Computed values

| formula | symmetry | system | method | remark | result | experiment |
|---|---|---|---|---|---|---|
| zinc-blende InAs | F-43m | - | r²SCANh | - | bulk modulus K 61 GPa | bulk modulus 57.9 GPa (zincblende) |
| C8FeO8Os | C2/m | - | HSE06+BSE | - | photon energy of the first optically allowed exciton resonance 2.153 eV | - |
| Al4CuIr | R-3m | - | HSE | - | formation energy -0.50 eV atom⁻¹ | - |
| LiV2O5 | Pnma | - | r²SCAN+U | - | energy separation to the next valence band of the same spin 0.00 eV | - |
| Au3GeLa2 | Fmmm | - | r²SCAN | - | average La Bader charge 1.67 e; average Au Bader charge -0.93 e; average Ge Bader charge -0.54 e | - |
| CdGeLi2Se2Te2 | Fmm2 | - | DFT-LDA | doubtful | conduction-band effective mass 0.23 m0 | - |
| Mn4Nb5W | P4/mmm | - | r²SCAN | - | plasma energy ħω_p 4.82 eV; root-mean-square Fermi velocity 4.66 ×10⁵ m/s; bulk resistivity × electron mean free path 12.1 ×10⁻¹⁶ Ω m²; minimum unscreened plasma frequency 4.28 eV; Drude plasma energy (maximum over directions) 5.06 eV; product of bulk resistivity and mean free path (ρ_0λ) along the optimal axis 10.6 ×10⁻¹⁶ Ω m² | - |
| Ag6Ca2Ga3 | P-62m | - | r²SCAN | - | volume-normalised absorption cross-section of a small spherical particle in water over 400–700 nm 23 μm²/μm³; volume-normalised absorption cross-section of a small spherical particle in water over 700–1350 nm 4.6 μm²/μm³ | - |
| SSb4Te2 | R-3m | - | r²SCAN+rVV10 | - | real relative permittivity (n² − k²) at 633 nm 20; imaginary dielectric function ε_2(633 nm) 36 | - |
| Mg3TiPd2 | Fd-3m | - | r²SCAN | - | formation energy -0.50 eV atom⁻¹ | - |
| FeN5Sr6 | P6_3/mcm | - | r²SCAN | - | conduction-band effective mass 3.40 m0 | - |
| AuO2Y | R-3m | - | r²SCANh | - | net magnetic moment μ 0.00 μ_B/atom | - |
| O4Pb3 | Pbam | - | r²SCAN | - | shear modulus G 24 GPa; modulus of elasticity in tension 61 GPa | - |
| O6RuScSr | P312 | calculated at 300 K | r²SCAN | metallic, and in good metals electrons carry most of the heat; the lattice part leaves out scattering by electrons, so may be too high | lattice contribution to the thermal conductivity 2.3 W/m-K; κ_L (isotopically pure) 2.3 W/m-K; lattice thermal conductivity including grain-boundary scattering (100 nm grains) 1.9 W/m-K; lattice thermal diffusivity α_L 0.99 mm²/s; ρc_v 2.29 MJ/(m³ K); anharmonic linewidth/frequency (heat-capacity-weighted, %) 3.9 | - |
| CaTi2O4 | Cmcm | at 600 K | r²SCAN+U | - | size of cubic forces relative to harmonic forces in per cent for classical thermal motion 21; percent 4-phonon contribution to τ⁻¹ of heat-carrying phonons 14; tunnelling contribution as a percentage of thermal conductivity 12 | - |
| ClTl (001) surface | Fm-3m | t_film = 12.7 Å | HSE | - | surface energy σ 0.05 J/m² | - |